Calculated properties

Q: What does r²SCAN+U give for AlNiBO4 [Pnma, orthorhombic]?
A: The unit cell volume (28 atoms) is 240.5 Å³.